Within r²SCAN, the Ca5Si2N6 (1 1 -1) surface in No. 12 (Ca (out of CaN) termination above N (out of CaN) and Si) is found to have a surface energy of 1.2 J m⁻².